rhombohedral MgHf2ZrIr4 [R-3m, No. 166] by DFT (r2SCAN) => ħω_p 4.81 eV, root-mean-square Fermi velocity 4.61 ×10⁵ m/s, product of electrical resistivity ρ and carrier mean free path λ 11.2 ×10⁻¹⁶ Ω m², ħω_p,min 4.62 eV, maximum plasma frequency 4.91 eV, ρλ product along the best axis 10.9 ×10⁻¹⁶ Ω m²